Hf6VMoSi4 (C2/m)
functional: MS0
formation energy from the elements: -0.38 eV atom⁻¹

Ba(AsF6)2 (barium hexafluoroarsenate) (P-1)
functional: r²SCAN+rVV10
mean Bader effective charge Q_B of Ba: 1.80 e
mean Bader effective charge Q_B of As: 3.26 e
mean Bader effective charge Q_B of F: -0.69 e

Y5SbTe4 (I4/mmm)
functional: r²SCAN+rVV10
reflection dip wavelength λ_dip: 580 nm
reflectivity at the dip wavelength: 20 %

NbPd14Au (P4/mmm)
functional: r²SCAN
formation energy from the elements: -0.16 eV atom⁻¹

Rb2LiTiF6 (Immm)
functional: r²SCAN+U shifted to the HSE06 gap
long-wavelength refractive index: 1.51
ε_∞: 2.27
refractive index at a wavelength of 589 nm: 1.51
Abbe coefficient: 80
photon energy at which the direct absorption coefficient reaches 1 μm⁻¹: 3.38 eV
theoretical energy difference ΔE (absorption onset minus band gap): 0.16 eV

NiPtF6 (R-3)
functional: PBEsol+U
strongest infrared line wavenumber: 564 cm⁻¹
IR intensity of the most intense mode: 890 km/mol
IR intensity summed over all modes: 1798 km/mol
max. polar LO freq.: 634 cm⁻¹

Tl3LaTb2Se6 (C2/m)
functional: r²SCAN+rVV10
effective mass of holes along c*: 0.19 m_0
hole effective mass along [010]: 0.45 m_0
a-axis hole effective mass: 0.45 m_0

TaCo2Ni (R-3m), double counting: fixed, kelvin: 600
functional: PBEsol+DMFT at 600 K with a fixed double counting, paramagnetic
theoretical paramagnetic-phase band gap from dynamical mean-field theory: 0.0 eV
m*/m_band (DMFT): 1.50
electronic specific heat coefficient γ per formula unit from dynamical mean-field theory: 13.6 mJ/(mol K²)
maximum persistent local magnetic moment along one axis in the paramagnetic state (DMFT): 0.20 μB
maximum DMFT instantaneous local moment √⟨m_z²⟩: 1.44 μB

Rb2TaBr5Cl (I4mm)
functional: r²SCAN+rVV10
E_hull: 0.0 meV/atom
cohesive energy per atom: 3.67 eV atom⁻¹
density: 4.61 g/cm^3
formation enthalpy with spin-orbit coupling: -1.591 eV atom⁻¹

Zr2Ga on InGaP2(001)
functional: r²SCAN
interface energy E_int: -0.71 J m-2

B5N4P (I-4), uniaxial strain ∥ [001]: +0.8%
functional: r²SCAN
lowest optical-branch frequency at the BZ center (negative for an imaginary mode): 512.4 cm⁻¹
mean phonon thermal conductivity κ_ph at a temperature of 300 K: 170.6 W m-1 K-1
lattice contribution to the thermal conductivity normal to the c axis at room temperature: 167.3 W m-1 K-1
κ_L along the c axis at room temperature: 177.2 W m-1 K-1
directionally averaged lattice thermal conductivity at room temperature without isotope scattering: 197.0 W m-1 K-1

CaLaGa2 (P4/mmm)
functional: r²SCAN
Ga 4p orbital occupancy per atom: 2.3
occupied Ga 4p band center relative to the Fermi level: -1.46 eV